Simulation summary

Compound; Space group; Functional; Mean atomic volume at room temperature (r²SCAN, lattice vibrations included) [A^3/atom]
Ba₂HfO₆Zr; No. 225; r2SCAN, at 300 K with vibrations; 14.84
Mg4CdS5; I4/m; r2SCAN, at 300 K with vibrations; 18.53